Crystal & Symmetry & Method & Result \\
\hline
Co1 Mn1 O2 & Pna2_1, No. 33 & r²SCAN+U & energy above competing phases 17 meV/atom \\
Ge4 Pd3 Th2 & Cmcm, No. 63 & r2SCAN & energy above competing phases 23 meV/atom; cohesive energy 5.20 eV/atom; states at Fermi level 0.45 per eV per atom \\
Ca1 Rh4 Sr1 & F-43m, No. 216 & r2SCAN & energy above competing phases 18 meV/atom \\
Mg4 N1 O4 Sc1 & I4/mmm, No. 139 & r2SCAN & energy above competing phases 43 meV/atom \\
Cu5 F18 Mn4 & C2, No. 5 & r2SCAN & energy above competing phases 18 meV/atom \\
O5 Sn1 Zr2 & P2_1/c, No. 14 & r2SCAN & energy above competing phases 25 meV/atom \\
2H-molybdenum sulfide selenide & - & r²SCAN+rVV10 & energy above competing phases 6 meV/atom \\
Co1 Mn1 S2 & R3m, No. 160 & r2SCAN & energy above competing phases 14 meV/atom \\
RbZn3Sb3 & Fmmm & r²SCAN+rVV10 & energy above competing phases 48 meV/atom; states at Fermi level 0.20 per eV per atom \\
Be2 C2 S1 Sc2 & R-3m, No. 166 & r2SCAN & energy above competing phases 33 meV/atom \\
CsKSn2 & C2/c & r2SCAN & energy above competing phases 16 meV/atom \\
Mn5 O13 Sr5 & P4/m, No. 83 & r²SCAN+U & energy above competing phases 6 meV/atom \\
Co7 P2 W1 & I4/mmm, No. 139 & r2SCAN & energy above competing phases 68 meV/atom; states at Fermi level 0.48 per eV per atom \\
Br1 F3 Ti1 & Cmc2_1, No. 36 & rev-vdW-DF2 & energy above competing phases 16 meV/atom \\
Mn1 O5 P1 V1 & C2/c, No. 15 & r²SCAN+U & energy above competing phases 11 meV/atom \\
F2 Fe1 O3 Ru1 & Cc, No. 9 & r2SCAN & energy above competing phases 41 meV/atom \\